Computed values

crystal & symmetry & system & theory & remark & calculated energy band gap [eV] \\
\hline
Cd3AsBr2Cl & No. 6 & - & DFT (PBEsol) & - & 0.73 \\
Fe4OF7 & No. 36 & - & HSE06 hybrid DFT & - & 1.84 \\
Mo3Sn & No. 123 & - & HSE06 hybrid DFT & - & 0.00 \\
Sc6Ni18Si11 & No. 71 & - & r2SCAN meta-GGA & - & 0.00 \\
CaTiN2 & No. 129 & - & TASK & - & 1.50 \\
WMoGe4(010) slab & No. 65 & 12.3 Å film & HSE06 hybrid DFT & - & 0.00 \\
S2O5F2 & No. 114 & - & HSE06 hybrid DFT & - & 8.07 \\
CdZn5SSe5 & No. 156 & -1.6% uniaxial strain along [11-20] & HSE06 hybrid DFT & - & 2.25 \\
Si2Te & No. 63 & - & HSE06 hybrid DFT & - & 0.00 \\
CdZn5S4Se2 & No. 156 & at 0.5 GPa & DD-RSH-CAM & - & 3.14 \\
Ba2AuCu & R3m & +2.4% uniaxial strain along [1-100] & HSEsol & - & 0.00 \\
Mn(NH2)2F2 & No. 12 & - & HSE06 hybrid DFT & - & 3.12 \\
Ra7Ba25O32 & No. 187 & - & HSE06 hybrid DFT & - & 3.81 \\
C7H9NO & Pc & - & HSE06 hybrid DFT & - & 4.68 \\
Sr2CoTaO6 & No. 225 & - & HSE06 hybrid DFT & - & 3.97 \\
MgCdSn2P4 & No. 82 & - & GW (G0W0@r²SCAN) & - & 1.78 \\
BaRhPdAl5 & No. 44 & - & r2SCAN meta-GGA & - & 0.00 \\
CsBeBr3 & C2/m & - & HSE06 hybrid DFT & - & 6.16 \\
Hf2BSe & R3m & on the lattice of Hf2CSe & optB88-vdW & - & 0.00 \\
Ba2AsN3 & Cmcm & - & HSE06 hybrid DFT & - & 2.66 \\
Ba3SrO4 & Cmmm & - & HSE06 hybrid DFT & - & 3.39 \\
K2TeCl4 & No. 139 & - & HSE06 hybrid DFT & - & 2.94 \\
SrTi5O11 & No. 62 & - & HSE06 hybrid DFT & - & 4.09 \\
Ca2PtScO6 & No. 14 & - & HSE06 hybrid DFT & - & 0.54 \\
In5PSb4 & No. 160 & -1.5% biaxial strain in the (0001) plane & HSE06 hybrid DFT & - & 0.00 \\
bismuth indate & No. 62 & - & r2SCAN meta-GGA & - & 3.00 \\
Li3Tb2DyS6 & C2/m & - & r2SCAN meta-GGA & 4f levels left out & 2.30 \\
La2Co2Si & No. 15 & - & HSE06 hybrid DFT & - & 0.00 \\
Cu2Au8Sn & No. 12 & - & r2SCAN meta-GGA & - & 0.00 \\
Ba2Ir3O9 & I23 & - & HSE06 hybrid DFT & - & 0.00 \\
sodium hexathiohypodiphosphate & No. 12 & - & HSE06 hybrid DFT & - & 3.85 \\
SnPtO4 & No. 65 & +1.5% biaxial strain in the (100) plane & r2SCAN meta-GGA & doubtful: the gap is so narrow that the bands may be crossed or inverted & 0.08 \\